We ran r²SCAN on Ca2LaBiO6 (space group R-3) and found that its unit cell volume (hexagonal axes) is 462.1 Å³, its number of formula units Z is 3 and its volume per atom is 15.40 Å³.